Calculations on Pd3S (Cmcm) with r2SCAN yield a superconducting temperature at other mu star (0.10) of 0.00 K and a superconducting temperature at other mu star (0.16) of 0.00 K.
With HSE06, we obtain for Tl₃AlSi₂Te₆ (#163) a calculated least direct gap of 1.40 eV.